Formula & Symmetry & Theory & Result & observed \\
\hline
defect chalcopyrite HgAl2S4 & - & r²SCAN & DOS effective mass of electrons m_de 0.29 m0; minimum directional electron effective mass 0.25 m0; m*_e along the heaviest axis 0.44 m0; energy of the next band above the CBM at the same k-point, relative to the CBM 1.53 eV; density of states effective mass of holes m_dh 6.56 m0; effective hole mass m_h* along the direction of smallest mass 2.28 m0 & - \\
copper(I) selenocyanate & P6_3mc & r²SCAN & DOS effective mass of electrons m_de 1.349 m0; minimum directional electron effective mass 0.456 m0; m*_e along the heaviest axis 1.48 m0; energy of the next band above the CBM at the same k-point, relative to the CBM 0.26 eV; density of states effective mass of holes m_dh 1.337 m0; effective hole mass m_h* along the direction of smallest mass 0.784 m0 & - \\
LiNbS2 & R3m & r2SCAN+rVV10 & DOS effective mass of electrons m_de 2.16 m0; minimum directional electron effective mass 0.53 m0; m*_e along the heaviest axis 0.75 m0; energy of the next band above the CBM at the same k-point, relative to the CBM 1.06 eV; density of states effective mass of holes m_dh 0.58 m0; effective hole mass m_h* along the direction of smallest mass 0.55 m0 & - \\
HgCd2F6 & P-3m1 & r2SCAN+rVV10 & DOS effective mass of electrons m_de 0.42 m0; minimum directional electron effective mass 0.41 m0; m*_e along the heaviest axis 0.48 m0; energy of the next band above the CBM at the same k-point, relative to the CBM 2.88 eV; density of states effective mass of holes m_dh 8.03 m0; effective hole mass m_h* along the direction of smallest mass 2.82 m0 & - \\
CsBa2Ta3O10 & P4/mmm & r²SCAN & DOS effective mass of electrons m_de 0.86 m0; minimum directional electron effective mass 0.30 m0; energy of the next band above the CBM at the same k-point, relative to the CBM 0.72 eV; density of states effective mass of holes m_dh 3.62 m0; effective hole mass m_h* along the direction of smallest mass 1.32 m0; energy separation between the highest and second-highest valence bands at the VBM k-point 0.00 eV & - \\
LuCuSeS & P2_1/m & r2SCAN+D4 & DOS effective mass of electrons m_de 1.84 m0; minimum energy separation to the next conduction band for states near the CBM 0.15 eV; minimum directional electron effective mass 0.28 m0; m*_e along the heaviest axis 5.27 m0; energy of the next band above the CBM at the same k-point, relative to the CBM 0.32 eV; density of states effective mass of holes m_dh 0.89 m0 & - \\
ZnBe2I4Cl2 & Ibam & r2SCAN+rVV10 & DOS effective mass of electrons m_de 1.21 m0; minimum directional electron effective mass 0.72 m0; m*_e along the heaviest axis 1.75 m0; energy of the next band above the CBM at the same k-point, relative to the CBM 0.66 eV; density of states effective mass of holes m_dh 6.58 m0; effective hole mass m_h* along the direction of smallest mass 0.92 m0 & - \\
TlCrGeS4 & P2/m & r²SCAN & DOS effective mass of electrons m_de 1.96 m0; minimum directional electron effective mass 0.72 m0; m*_e along the heaviest axis 27.08 m0; energy of the next band above the CBM at the same k-point, relative to the CBM 0.53 eV; density of states effective mass of holes m_dh 1.51 m0; effective hole mass m_h* along the direction of smallest mass 0.29 m0 & - \\
K4BaP2Se & I4/mcm & r2SCAN+rVV10 & DOS effective mass of electrons m_de 0.57 m0; minimum directional electron effective mass 0.35 m0; m*_e along the heaviest axis 0.77 m0; energy of the next band above the CBM at the same k-point, relative to the CBM 0.95 eV; density of states effective mass of holes m_dh 2.12 m0; effective hole mass m_h* along the direction of smallest mass 0.37 m0 & - \\
InSeBr & Pmmn & r2SCAN+rVV10 & DOS effective mass of electrons m_de 0.98 m0; minimum directional electron effective mass 0.47 m0; m*_e along the heaviest axis 0.79 m0; energy of the next band above the CBM at the same k-point, relative to the CBM 0.09 eV; density of states effective mass of holes m_dh 1.91 m0; effective hole mass m_h* along the direction of smallest mass 0.28 m0 & - \\
WMoSeS3 & P3m1 & r2SCAN+D4 & DOS effective mass of electrons m_de 1.88 m0; minimum energy separation to the next conduction band for states near the CBM 0.10 eV; minimum directional electron effective mass 0.37 m0; m*_e along the heaviest axis 3.06 m0; energy of the next band above the CBM at the same k-point, relative to the CBM 0.14 eV; density of states effective mass of holes m_dh 1.07 m0 & - \\
CaSb2O4 & C2/m & r2SCAN+rVV10 & DOS effective mass of electrons m_de 2.14 m0; minimum directional electron effective mass 0.72 m0; m*_e along the heaviest axis 7.44 m0; energy of the next band above the CBM at the same k-point, relative to the CBM 0.23 eV; density of states effective mass of holes m_dh 2.21 m0; effective hole mass m_h* along the direction of smallest mass 0.72 m0 & - \\
Ca2Ga2O2Se3 & P-3m1 & r2SCAN+rVV10 & DOS effective mass of electrons m_de 0.25 m0; minimum directional electron effective mass 0.15 m0; m*_e along the heaviest axis 0.93 m0; energy of the next band above the CBM at the same k-point, relative to the CBM 0.58 eV; density of states effective mass of holes m_dh 2.77 m0; effective hole mass m_h* along the direction of smallest mass 0.81 m0 & - \\
KSbSe2 & C2/c & r2SCAN+rVV10 & DOS effective mass of electrons m_de 1.05 m0; minimum directional electron effective mass 0.33 m0; m*_e along the heaviest axis 2.83 m0; energy of the next band above the CBM at the same k-point, relative to the CBM 0.16 eV; density of states effective mass of holes m_dh 1.03 m0; effective hole mass m_h* along the direction of smallest mass 0.71 m0 & - \\
defect chalcopyrite mercury thiogallate & I-4 & r2SCAN+rVV10 & DOS effective mass of electrons m_de 0.22 m0; minimum directional electron effective mass 0.20 m0; m*_e along the heaviest axis 0.29 m0; energy of the next band above the CBM at the same k-point, relative to the CBM 1.84 eV; density of states effective mass of holes m_dh 2.18 m0; effective hole mass m_h* along the direction of smallest mass 1.01 m0 & - \\
In2SiS4 & I222 & r2SCAN+rVV10 & DOS effective mass of electrons m_de 2.31 m0; minimum directional electron effective mass 0.56 m0; m*_e along the heaviest axis 1.25 m0; energy of the next band above the CBM at the same k-point, relative to the CBM 1.31 eV; density of states effective mass of holes m_dh 2.21 m0; effective hole mass m_h* along the direction of smallest mass 1.08 m0 & - \\
rock-salt lanthanum phosphide & Fm-3m & r²SCAN & DOS effective mass of electrons m_de 0.502 m0; minimum directional electron effective mass 0.16 m0; m*_e along the heaviest axis 0.16 m0; energy of the next band above the CBM at the same k-point, relative to the CBM 3.11 eV; density of states effective mass of holes m_dh 1.041 m0; effective hole mass m_h* along the direction of smallest mass 0.379 m0 & - \\
SrCd2Br6 & C2/m & r²SCAN & DOS effective mass of electrons m_de 0.37 m0; minimum directional electron effective mass 0.37 m0; m*_e along the heaviest axis 0.38 m0; energy of the next band above the CBM at the same k-point, relative to the CBM 1.23 eV; density of states effective mass of holes m_dh 8.01 m0; effective hole mass m_h* along the direction of smallest mass 1.30 m0 & - \\
HfSeS2 & P2_1/m & r2SCAN+D4 & DOS effective mass of electrons m_de 1.04 m0; minimum energy separation to the next conduction band for states near the CBM 0.19 eV; minimum directional electron effective mass 0.13 m0; m*_e along the heaviest axis 5.42 m0; energy of the next band above the CBM at the same k-point, relative to the CBM 0.25 eV; density of states effective mass of holes m_dh 1.58 m0 & - \\
Li5CuI6 & P31m & r2SCAN+D4 & DOS effective mass of electrons m_de 0.36 m0; minimum energy separation to the next conduction band for states near the CBM 1.04 eV; minimum directional electron effective mass 0.35 m0; m*_e along the heaviest axis 0.39 m0; energy of the next band above the CBM at the same k-point, relative to the CBM 1.11 eV; density of states effective mass of holes m_dh 11.18 m0 & - \\
RbFeSe2 & I-42d & r2SCAN+rVV10 & DOS effective mass of electrons m_de 2.27 m0; minimum directional electron effective mass 1.61 m0; m*_e along the heaviest axis 6.96 m0; energy of the next band above the CBM at the same k-point, relative to the CBM 0.24 eV; density of states effective mass of holes m_dh 2.32 m0; effective hole mass m_h* along the direction of smallest mass 1.21 m0 & - \\
α-TiNBr & Pmmn & r2SCAN+D4 & DOS effective mass of electrons m_de 1.26 m0; minimum energy separation to the next conduction band for states near the CBM 1.26 eV; minimum directional electron effective mass 0.23 m0; energy of the next band above the CBM at the same k-point, relative to the CBM 1.38 eV; density of states effective mass of holes m_dh 1.16 m0; minimum splitting between the top two valence bands near the VBM 0.17 eV & - \\
zinc germanium phosphide & Pmc2_1 & r²SCAN & DOS effective mass of electrons m_de 0.43 m0; minimum directional electron effective mass 0.14 m0; m*_e along the heaviest axis 0.45 m0; energy of the next band above the CBM at the same k-point, relative to the CBM 0.29 eV; density of states effective mass of holes m_dh 0.54 m0; effective hole mass m_h* along the direction of smallest mass 0.17 m0 & ZnGeP2 (chalcopyrite, I-42d): hole mass 0.5 m_e \\
HgGeSe3 & C222 & r2SCAN+rVV10 & DOS effective mass of electrons m_de 0.14 m0; minimum directional electron effective mass 0.12 m0; m*_e along the heaviest axis 0.19 m0; energy of the next band above the CBM at the same k-point, relative to the CBM 1.12 eV; density of states effective mass of holes m_dh 1.78 m0; effective hole mass m_h* along the direction of smallest mass 0.47 m0 & - \\